PBE+D3 predicts that Lu2PBi [R-3m] has a unit cell volume (hexagonal axes) of 295.4 Å³ and a number of atoms in the cell of 12. PET-OMat-S (machine-learned potential) predicts that L12 PuPd3 [Pm-3m] (remark: not the ground state) has a unit cell volume (4 atoms) of 71.27 Å³. rev-vdW-DF2 gives SbOI3 [C2/m] a unit cell volume of 631.8 Å³ and a number of atoms in the cell of 20. r2SCAN meta-GGA gives Hf2TaSn [Ama2] a unit cell volume of 327.9 Å³ and a number of atoms in the cell of 16. GGA-PBE gives CaAl2Si2-type BaMg2As2 [P-3m1, No. 164] (remark: doubtful: the cell isn't fully relaxed) a unit cell volume (Z = 1) of 137.5 Å³. GGA-PBEsol predicts that Al3GaSe3S2 [Cm] has a unit cell volume (18 atoms) of 352.2 Å³ and a volume per atom of 19.57 Å³. PET-OMat-S (machine-learned potential) gives orthorhombic La2TaNb3Rh4 [C222, No. 21] a unit cell volume of 428.5 Å³ and a number of formula units Z of 2. GGA-PBEsol gives VCrRu2 [P4/mmm] a unit cell volume (4 atoms) of 51.96 Å³. GGA-PBEsol predicts that cubic TiNi2Pb [Fm-3m, No. 225] has a unit cell volume (Z = 4) of 230.7 Å³. PET-OMat-S (machine-learned potential) gives monoclinic Hf3Ni2Si4 [C2/m, No. 12] a unit cell volume (Z = 2) of 271.7 Å³. r2SCAN meta-GGA predicts that Na2SiO3 [Pnma] has a unit cell volume (Z = 4) of 305.8 Å³. r2SCAN meta-GGA gives Rb2CeAc2O6 [C2/m] a unit cell volume (22 atoms) of 488.8 Å³. PBE+U gives trigonal Sr3CoV2O9 [P-3m1, No. 164] a unit cell volume of 180.4 Å³ and a number of atoms in the cell of 15. rVV10 predicts that hexagonal WS2 [P6_3mc, No. 186] has a unit cell volume of 111.1 Å³ and a number of formula units Z of 2. r²SCAN+D4 predicts that Hg(SCN)Cl [Pnma] has a unit cell volume (Z = 4) of 431.8 Å³. PET-OMAD-S+D3(BJ) (machine-learned potential) gives monoclinic ZrSnS4 [C2/m, No. 12] a unit cell volume of 500.5 Å³ and a number of formula units Z of 4.